Simulation summary

r2SCAN+rVV10 run on Sn2Sb2Te5 (P-3m1) finished: cell volume = 290.7 Å³, number of formula units Z = 1, volume per atom = 32.30 Å³
DFT-r2SCAN run on BiZnO3 (P-1) finished: volume of the conventional unit cell (20 atoms) = 249.2 Å³
DFT-r2SCAN run on MnF2 (Pbcn) finished: cell volume (Z = 4) = 153.0 Å³
DFT-PBE run on TiMoSi4 (No. 38) finished: volume of the unit cell = 171.6 Å³, number of atoms in the cell = 12, volume per atom = 14.30 Å³
MACE-MPA-0 (machine-learned potential) run on Co2AuSi2 (No. 127) finished: volume of the unit cell (Z = 2) = 123.7 Å³
r2SCAN+rVV10 run on GeTeCl2 (P21/m) finished: unit cell volume (16 atoms) = 552.0 Å³, volume per atom = 34.50 Å³
r2SCAN+U+rVV10 run on TiAsO3 (No. 15) finished: cell volume (Z = 8) = 504.4 Å³, volume per atom = 12.61 Å³
DFT-PBEsol run on B2 HfRu (Pm-3m) (remark: doubtful) finished: volume of the conventional unit cell = 33.08 Å³, number of formula units Z = 1, volume per atom = 16.54 Å³
r2SCAN+rVV10 run on MgTe5 (No. 5) finished: volume of the conventional unit cell (Z = 2) = 389.6 Å³, volume per atom = 32.47 Å³
r2SCAN+rVV10 run on Ge3Te2Cl6 (No. 14) finished: unit cell volume (Z = 4) = 1434 Å³
PET-MAD-S 1.6 (machine-learned potential) run on LiAg2BiCl6 (No. 146) finished: unit-cell volume (hexagonal axes) = 734.0 Å³, number of formula units Z = 3
MACE-MPA-0 (machine-learned potential) run on PbMgFeH6 (F-43m) finished: unit cell volume (36 atoms) = 329.5 Å³, volume per atom = 9.154 Å³
vdW-DF3-opt1 run on Na2Be2AsP (No. 12) finished: volume of the unit cell = 424.0 Å³, number of formula units Z = 4
PET-OMAD-S (machine-learned potential) run on HfSiC2 (No. 160) finished: volume of the unit cell (hexagonal axes) = 156.4 Å³, number of formula units Z = 3
WC run on HfO2 (No. 137) finished: volume of the conventional unit cell = 65.54 Å³, number of atoms in the cell = 6
DFT-r2SCAN run on Ti6IrSe2 (P-62m) finished: conventional cell volume = 145.4 Å³, number of atoms in the cell = 9
DFT-PBE run on Nb4AlC3 (P63/mmc) finished: volume of the unit cell = 209.4 Å³, number of atoms in the cell = 16
r2SCAN+rVV10 run on PbSiSb2 (No. 160) finished: unit cell volume (hexagonal axes) = 424.8 Å³, number of atoms in the cell = 12
DFT-r2SCAN run on Cu3Au4Al2 (No. 12) finished: unit-cell volume = 268.2 Å³, number of atoms in the cell = 18
DFT-r2SCAN run on CrCdAlF6 (P312) finished: volume of the unit cell = 141.6 Å³, number of formula units Z = 1
r2SCAN+U run on Ni3GeV4O16 (No. 2) finished: cell volume V = 271.2 Å³, number of atoms in the cell = 24
DFT-HSE06 run on Rh2FeAl (No. 123) finished: unit cell volume (Z = 1) = 53.25 Å³
DFT-r2SCAN run on PbPdF5 (C2/c) finished: cell volume V (28 atoms) = 408.8 Å³, volume per atom = 14.60 Å³
EAM (force field) run on PtAu (P4/mmm) finished: unit cell volume = 34.09 Å³, number of atoms in the cell = 2
PET-OMat-S (machine-learned potential) run on Mn6OsPtN2 (No. 123) finished: unit cell volume (Z = 1) = 115.3 Å³
DFT-PBE run on LuCo6Ge6 (P6/mmm) finished: unit cell volume = 174.6 Å³, number of formula units Z = 1
DFT-PBE run on YTi2TaO8 (I-4m2) finished: conventional cell volume = 304.1 Å³, number of atoms in the cell = 24
DFT-r2SCAN run on Mg2TiPd9 (No. 123) finished: unit-cell volume = 180.7 Å³, number of formula units Z = 1, volume per atom = 15.06 Å³
DFT (LDA) run on CaSn2 (No. 227) finished: unit cell volume = 648.5 Å³, number of formula units Z = 8
r2SCAN+SOC run on Ti3MoGa2 (No. 65) finished: unit cell volume = 187.1 Å³, number of atoms in the cell = 12
DFT-r2SCAN run on Cd4HgS2Te3 (Cm) finished: unit-cell volume = 622.1 Å³, number of formula units Z = 2
MACE-MPA-0 (machine-learned potential) run on CoAu2Ni2 (No. 107) finished: unit cell volume = 139.2 Å³, number of atoms in the cell = 10, volume per atom = 13.92 Å³